DFT results

r2SCAN predicts that orthorhombic copper mercury indium telluride CuHgInTe3 (C222_1, orthorhombic) has a phonon mean free path at 50% cumulative lattice thermal conductivity at 300 K (BTE, r2SCAN) of 40.3 nm and a proportion of the scattering of heat-conducting phonons due to four-phonon processes at 300 K with the r²SCAN meta-GGA of 27 %.